Computed values

r2SCAN predicts that the Hf 4f core level of Hf3Zn3N (space group Fd-3m) (reference: hafnium, in space group 194) has an E_B referred to the Fermi level of 14.17 eV, a XPS binding energy shift of -0.03 eV, an initial-state shift of -0.03 eV and a final-state contribution to the CLS of 0.00 eV. HSE06 predicts that the 3d5/2 core orbital of zirconium in α-Zr (space group P63/mmc, No. 194) has an E_B referred to the Fermi level of 178.00 eV. r2SCAN gives the Al 2p core level of Fe3Al (space group Fm-3m) (reference: aluminium, in space group 225) an E_B referred to the Fermi level of 71.79 eV, a XPS binding energy shift of -0.91 eV, an initial-state shift of -1.24 eV and a final-state contribution to the CLS of 0.33 eV. HSE06 predicts that the 1s core orbital of carbon in cubic NbC has an E_B referred to the Fermi level of 282.60 eV.